Computed values

* Si3As4 [P31c, trigonal]: PBEsol volume of the conventional unit cell 634.9 Å³, number of atoms in the cell 28, volume per atom 22.68 Å³
* Sc5Pt4Zn [P4/mmm, tetragonal]: r2SCAN cell volume 177.9 Å³, number of atoms in the cell 10